First-principles data

YBO₃ (space group #2) by r2SCAN -> C11 270 GPa, C12 83.3 GPa, C13 95.9 GPa, C22 276 GPa, C23 53.3 GPa, C33 229 GPa
Sr₂CuAu (space group #11) by r2SCAN -> bare plasma frequency ωpl 4.11 eV, RMS Fermi velocity 5.62 ×10⁵ m/s, ρλ 17.7 ×10⁻¹⁶ Ω m², smallest principal plasma frequency 3.25 eV, max. plasma freq. 4.93 eV, electrical resistivity times electron mean free path (ρ·λ) for transport along the best axis 13.1 ×10⁻¹⁶ Ω m²
Pt₅Cu₃ (space group #1) by r2SCAN -> bare plasma frequency ωpl 3.49 eV, RMS Fermi velocity 2.75 ×10⁵ m/s, ρλ 12.8 ×10⁻¹⁶ Ω m², smallest principal plasma frequency 2.96 eV, max. plasma freq. 3.80 eV, electrical resistivity times electron mean free path (ρ·λ) for transport along the best axis 11.3 ×10⁻¹⁶ Ω m²
V₁₇Fe₃Sb₁₆ (space group #3) by r2SCAN -> atomic volume 20.0 Å³ per atom